Computed values

Crystal & Space group & Case & Method & Remark & Result \\
\hline
Bi7 O12 Sb1 & P1, No. 1 & - & r2SCAN meta-GGA & - & calculated density 8.168 g/cm^3; mean nearest-neighbour distance 2.089 Å; a 5.111 Å; length of lattice vector b 5.582 Å; unit-cell parameter c 12.66 Å; average distance from Bi to its 5 nearest neighbors 2.301 Å \\
Al1 Co1 Si1 & P2$_1$/m, No. 11 & - & HSE06 hybrid DFT & - & frequency of the lowest Γ-point optical mode (negative values denote imaginary frequencies) 187.5 cm-1 \\
Ru2 V1 Zr1 & P4/mmm, No. 123 & - & HISS & - & magnetization M 0.30 μB per atom \\
Ag8 Cu4 La1 & I4/mmm, No. 139 & - & r2SCAN meta-GGA & - & mean Bader basin volume V$_{Bader}$ of La 21.5 Å^3; mean Bader basin volume V$_{Bader}$ of Cu 13.4 Å^3; mean Bader basin volume V$_{Bader}$ of Ag 18.2 Å^3 \\
HfZrN2 & P63/mmc & - & r2SCAN with the coupling to phonons & - & γ (r2SCAN) 0.63 mJ/(mol K²) \\
Co1 Ga3 & Cmmm, No. 65 & - & r2SCAN meta-GGA & - & magnetization M 0.00 μB per atom \\
La2 Rh3 Sb2 & I2$_1$3, No. 199 & - & r2SCAN meta-GGA & - & K$_0$ 76 GPa \\
aluminum vanadate & F-43m, No. 216 & - & MS2 & - & formation energy per atom -2.58 eV per atom \\
Au1 La2 Ni2 & Cmmm, No. 65 & (010) surface plane & the study of adsorption in HSE06 (starting from r2SCAN's structures) & - & energy of adsorption of OH from the Heyd–Scuseria–Ernzerhof (HSE06) functional -1.06 eV; hybrid-DFT (HSE06) adsorption energy for *Cl -2.12 eV; atomic chlorine adsorption energy minus OH adsorption energy with the HSE06 hybrid functional -1.059 eV \\
YLaAl2Si2 & P-3m1 & - & DFT (PBEsol) & - & volume 20.9 Å3/atom \\
Y4RuIn3 & P4/mmm & - & r2SCAN meta-GGA & - & K$_0$ 72 GPa \\
Ba3MnS5 & I4/mcm & - & r2SCAN+rVV10 & - & formation energy per atom -1.88 eV per atom \\
ordered Sn$_{0.5}$Ge$_{0.5}$O$_2$ & Cmmm, No. 65 & temperature: 300, grain: 20 & r2SCAN meta-GGA & - & max. principal κ$_L$ (300 K, BTE, r2SCAN) 38.97 W m-1 K-1; directionally averaged lattice thermal conductivity κ$_l$ at 300 K for a monoisotopic composition (Peierls–Boltzmann equation, r2SCAN) 34.72 W m-1 K-1; fractional four-phonon contribution to the inverse lifetime of heat-carrying phonons at 300 K from Boltzmann transport theory at the r2SCAN level 3.5 %; phonon mean free path at 50% cumulative lattice thermal conductivity at 300 K (BTE, r2SCAN) 68.1 nm; κ$_L$ along a at 300 K (BTE, r2SCAN) 34.66 W m-1 K-1; κ$_L$ along b at 300 K (r2SCAN, phonon BTE) 26.58 W m-1 K-1 \\
Li3 Pb1 Te1 & R-3m, No. 166 & - & HSE06 with spin-orbit coupling & - & calculated E$_{gap}$ 0.11 eV \\
NaMnVO4 & Pnma & - & HSE06 hybrid DFT & - & ε$_∞$ 3.79; index of refraction 1.95; birefringence magnitude 0.075; optical reflectivity at photon energies below E$_g$ 0.103; electronic polarizability 9.96 Å³ per formula unit \\
MgIn2Se2S2 & R-3m & - & r2SCAN+rVV10 & - & rigidity modulus 17 GPa; Young's modulus of elasticity 43 GPa \\
Ac2NiMnO6 & C2/m & - & r2SCAN+U & - & hole eff. mass (b direction) 0.71 m_0; hole effective mass at 16° from the normal to the ab plane 0.76 m_0; hole band mass in a direction inclined at 16° to [100] 0.77 m_0 \\
Ge2 Pd1 Rh3 & Pmc2$_1$, No. 26 & - & r2SCAN meta-GGA & - & plasma frequency ω$_p$ 2.92 eV; rms electron group velocity at E$_F$ 2.75 ×10⁵ m/s; product of resistivity and mean free path 17.9 ×10⁻¹⁶ Ω m²; lowest plasma frequency ω$_p$ 2.31 eV; ħω_p (max) 3.77 eV; figure of merit ρλ along the optimal transport axis 12.0 ×10⁻¹⁶ Ω m² \\
Cu1 Na1 Te1 & P4/nmm, No. 129 & - & r2SCAN + spin-orbit coupling & - & thermoelectric power of the undoped crystal parallel to the a axis at 600 K -464 uV/K; thermoelectric power of the undoped crystal parallel to the a axis at 900 K -324 uV/K; S$_c$ (undoped, 600 K) -835 uV/K; S$_c$ (undoped, 900 K) -612 uV/K \\
LaYCo6 & R3m & - & r2SCAN meta-GGA & - & DOS at the Fermi level 0.82 per eV per atom \\
Hg1 O2 Sr1 & P6$_3$/mmc, No. 194 & - & DFT (PBEsol) & - & frequency of the lowest Γ-point optical mode (negative values denote imaginary frequencies) 23.07 cm-1; average high-frequency dielectric constant 3.820; n$_∞$ (orientational average) 1.954; linear birefringence (e-ray index minus o-ray index) 0.289 \\
bismuth disulfide & C2/m, No. 12 & (001) surface plane, S-terminated, with Bi, S and S beneath, from the bulk band edges & r2SCAN+rVV10 & - & surface ionization potential 5.25 eV \\
YbWO4 & Cmmm & - & DFT (PBEsol) & doubtful & frequency of the lowest Γ-point optical mode (negative values denote imaginary frequencies) -70.54 cm-1 \\
Co1 O6 Ra1 Te1 & C2, No. 5 & - & r2SCAN+U & - & separation of the two highest valence bands in the VBM spin channel 0.09 eV \\